Computed values

formula; symmetry; functional; remark; result
amorphous Si37Al33La30 oxide; -; r²SCAN+rVV10; "a learned potential made the glass; this method failed its lab check; its conductivities tend to be low"; "Allen–Feldman thermal conductivity κ_AF at 300 K 0.720 W/m·K; α(300 K) 0.353 mm²/s"
ScTeS; Cmcm; PBEsol + SOC; -; "plasma frequency 4.0 eV; rms Fermi velocity √⟨v_F²⟩ 0.67 ×10⁶ m/s; ω_log 14 meV; ħω̄_2 20 meV; λ⟨ω²⟩ 130 meV²; phonon energy ħω where cumulative λ(ω) reaches λ/2 16 meV"
Y3Cu2Al7; R-3m; DFT (r2SCAN); -; "imaginary dielectric function ε_2 (interband only) at 0.5 eV 41; imaginary dielectric function ε_2 (interband only) at 0.75 eV 24; imaginary dielectric function ε_2 (interband only) at 1 eV 24; imaginary dielectric function ε_2 (interband only) at 1.25 eV 28; imaginary dielectric function ε_2 (interband only) at 1.5 eV 31; imaginary dielectric function ε_2 (interband only) at 2 eV 29"
Fe₄CoNi₁₁; P4/mmm; DFT-PBEsol; -; "near-Fermi-level density of states (DOS, window half-width ≈ 0.4 eV) 0.838 states/eV per atom; spin polarization near E_F -55.54 %; largest atomic spin magnetic moment 2.865 μ_B"